Calculated properties

1. Rb₂TiSi₃O₉ [No. 176], 600 K: r²SCAN phonon frequency below which 50% of the heat is carried 65 cm⁻¹, phonon frequency below which 90% of the heat is carried 463 cm⁻¹
2. SrDy2O4 [Pnma], at 600 K: r²SCAN phonon frequency below which 50% of the heat is carried 59 cm⁻¹, phonon frequency below which 90% of the heat is carried 150 cm⁻¹